Simulation summary

We ran DD-RSH-CAM on Vac_S in P-phase copper(I) tetrathiomolybdate and found that its transition level above valence band (+1/0) is 0.54 eV and its transition level below conduction band (+1/0) is 1.72 eV.

When K2PaSb2Se6 (C2/m) is calculated with r2SCAN+rVV10, the electron mass (along a) is 0.74 m_e, the electron mass (along b) is 0.84 m_e and the electron mass (normal to the ab plane) is 12 m_e.

We ran r2SCAN+U on KFeMo2O8 (P-3m1) and found that its electron density of states mass is 7.2 m_e, its effective density of conduction states at 300 K is 4.9e+20 per cm³, its distance to the next conduction band of its spin is 0.09 eV, its hole mass is 5.7 m_e, its hole density of states mass is 9.9 m_e and its effective density of valence states at 300 K is 7.8e+20 per cm³.

When Cu16Fe7ScSn8Se32 (I-42m) is calculated with r²SCAN (remark: the magnetic order is undecided), the largest atomic moment is 3.27 μB, the magnetisation is 0.03 T, the size of the spin polarisation at Fermi level is 3 % and the lead of parallel spins over the best other order is -12 meV per magnetic atom.

We ran r²SCAN on the Nd2Co2Ga (001) surface (Immm) and found that its work function is 2.0 eV.

When the Mössbauer hyperfine parameters of 237Np in Cs2NpBr4Cl2 (C2/m) is calculated with r²SCAN, the isomer shift against NpAl2 (Np) is -3 mm/s.

We ran r²SCAN on Ti2MnNiPt2Al2 (P-4m2) and found that its field gradient's asymmetry (Ni) is 0.00, its quadrupole coupling size (Ni) is 0.284 MHz, its highest NQR line (Ni) is 0.142 MHz, its field gradient Vzz (Al) is -0.41 ×10²¹ V/m², its field gradient's asymmetry (Al) is 0.86 and its quadrupole coupling size (Al) is 1.45 MHz.

When Al4P3As (P-4m2) (uniaxially strained by +0.8% along [100]) is calculated with GGA-PBEsol, the energy relative to the unstrained cell is 0.475 meV/atom and the uniaxial stress, positive in tension is 0.926 GPa.

When Ba2Ru7O18 (P-1) is calculated with r²SCAN, the elastic constant (C11) is 240 GPa, the elastic constant (C12) is 88.1 GPa, the elastic constant (C13) is 86.6 GPa, the elastic constant (C22) is 261 GPa, the elastic constant (C23) is 95.4 GPa and the elastic constant (C33) is 188 GPa.

We ran r²SCAN on CaCu5 (R32) and found that its shear modulus is 10.9 GPa, its Young's modulus is 31.5 GPa, its Poisson ratio is 0.44, its density is 7.01 g/cm³, its hydrostatic bulk modulus is 89.0 GPa and its universal anisotropy index is 9.6.

When GaAl4Sb2As3 (I-4m2) is calculated with GGA-PBEsol, the volume is 25 Å³ per atom.

When BaGa2Se4 (Cccm) is calculated with GGA-PBEsol, the static dielectric constant is 10.

We ran r2SCAN+rVV10 on YTeS (Immm) and found that its interband ε2 (3 eV) is 3.7 and its interband ε2 (5 eV) is 9.3.

We ran r2SCAN with spin–orbit coupling on p-type transport in GaSnF5 (C2/c) and found that its Seebeck coefficient at 600 K (doping 1e+18 per cm³) is 808 μV/K, its Seebeck coefficient at 600 K (doping 1e+19 per cm³) is 610 μV/K, its Seebeck coefficient at 600 K (doping 1e+20 per cm³) is 411 μV/K and its Seebeck coefficient at 600 K (doping 1e+21 per cm³) is 210 μV/K.

We ran HSE06 with spin–orbit coupling on p-type transport in monoclinic LiYO2 and found that its Seebeck coefficient at 300 K (doping 1e+18 per cm³) is 733 μV/K, its Seebeck coefficient at 300 K (doping 1e+19 per cm³) is 535 μV/K, its Seebeck coefficient at 300 K (doping 1e+20 per cm³) is 342 μV/K and its Seebeck coefficient at 300 K (doping 1e+21 per cm³) is 167 μV/K.

We ran r²SCAN on K3Bi2(PO4)3 (C2/c) and found that its bulk over shear modulus is 1.65, its longitudinal sound speed is 4.57 km/s, its transverse sound speed is 2.65 km/s, its mean sound speed is 2.94 km/s, its Debye temperature is 361 K and its minimum lattice thermal conductivity is 0.93 W/(m K).

We ran SG4 on Al4NP3 (P-4m2) (remark: doubtful) and found that its static dielectric constant is 12.

We ran r²SCAN on Sr2Cu3Ga5 (P-4m2) and found that its interband ε2 (3 eV) is 12 and its interband ε2 (5 eV) is 6.0.

We ran r2SCAN+rVV10 on Ca4Ni3Bi8 (P-4m2) and found that its electrons per atom (filled shells, Ni 3d) is 9.0, its band centre from the Fermi level (filled shells, Ni 3d) is -1.74 eV, its electrons per atom (filled shells, Bi 6s) is 1.8, its band centre from the Fermi level (filled shells, Bi 6s) is -10.95 eV, its electrons per atom (filled shells, Bi 6p) is 3.8 and its band centre from the Fermi level (filled shells, Bi 6p) is -2.57 eV.

We ran SevenNet-l3i5 (machine-learned potential) on K4Na2AsP (P-6m2) and found that its volume is 32 Å³ per atom.

We ran r2SCAN+rVV10 on Pt2Bi3Te (P-3m1) and found that its nearest neighbours (Pt–Te) is 2.65 Å and its nearest neighbours (Pt–Bi) is 2.74 Å.

We ran PET-MAD-S 1.6 (machine-learned potential) on HfPt3Zn2 (P4/mmm) (remark: doubtful: it relaxed to a cell whose proportions differ from the given one's by over 8%) and found that its elastic constant C11 is 134.4 GPa, its elastic constant C12 is 171.5 GPa, its elastic constant C13 is 157.8 GPa, its elastic constant C33 is 190.9 GPa and its elastic constant C44 is 77.65 GPa.

We ran r2SCAN+rVV10 on InZr2S4 (Cm) and found that its shear modulus is 22 GPa and its Young's modulus is 55 GPa.

When the Mössbauer hyperfine parameters of 119Sn in SrRh2InSn (P4/nmm) is calculated with r²SCAN, the isomer shift against CaSnO3 or SnO2 (Sn) is 1.71 mm/s, the quadrupole splitting (Sn) is 0.64 mm/s, the field gradient Vzz (Sn) is -7.72 ×10²¹ V/m² and the field gradient's asymmetry (Sn) is 0.00.